At the r2SCAN+D3(BJ) level, U₂S₃OCl₄ [R3m, #160] shows a volume of the conventional unit cell (hexagonal axes, Z = 3) of 776.0 Å³ and a volume per atom of 25.87 Å³.

At the r2SCAN level, GaInPAs [P2221] shows a volume of the conventional unit cell of 193.3 Å³, a number of atoms in the cell of 8 and a volume per atom of 24.16 Å³.

At the LDA level, rock-salt GaN shows a volume of the conventional unit cell of 73.28 Å³ and a number of atoms in the cell of 8.

According to PBEsol, MgCdZn₄Se₂Te₄ [C222, #21] has a volume of the conventional unit cell of 665.4 Å³, a number of formula units Z of 2 and a volume per atom of 27.72 Å³.

At the PBEsol level, MgB₂GeO₆ [R3̄, #148] shows a volume of the conventional unit cell (hexagonal axes) of 262.0 Å³, a number of formula units Z of 3 and a volume per atom of 8.734 Å³.

At the r2SCAN+rVV10 level, Fr₃Al₂As₃ [P2₁/m, #11] shows a volume of the conventional unit cell (16 atoms) of 524.3 Å³.

According to HSEsol, Ca4Zn4Si3Ge [Imm2] has a volume of the conventional unit cell of 500.3 Å³ and a number of formula units Z of 2.

According to PET-MAD-S 1.6 (machine-learned potential), In₆Se₇ [P2₁/m, #11] has a volume of the conventional unit cell (Z = 2) of 682.9 Å³.

At the r2SCAN level, NiB2 [P6/mmm] shows a volume of the conventional unit cell of 23.58 Å³, a number of formula units Z of 1 and a volume per atom of 7.860 Å³.

According to r2SCAN+rVV10, Ti3NbAs5 [P-62m] has a volume of the conventional unit cell of 157.4 Å³ and a number of formula units Z of 1.

At the PET-OMAD-S (machine-learned potential) level, K2PtC2 [P-3m1] shows a volume of the conventional unit cell (Z = 1) of 116.4 Å³.

According to PET-OMAD-S (machine-learned potential), Li₂Sr₂AsP [Pmc2₁, #26] has a volume of the conventional unit cell of 260.9 Å³, a number of formula units Z of 2 and a volume per atom of 21.74 Å³.